crystal & space group & method & HSE06 birefringence & HSE06 refractive index \\
\hline
monoclinic YSb$_3$S$_6$ & P2$_1$/m, monoclinic & HSE06, on the structure from r2SCAN+rVV10, of the electrons alone, at long wavelengths & 0.567 & 3.254 \\
monoclinic TiSe$_2$O$_6$ & P2$_1$/c, monoclinic & HSE06, on the structure from r2SCAN+rVV10, of the electrons alone, at long wavelengths & 0.218 & 1.999 \\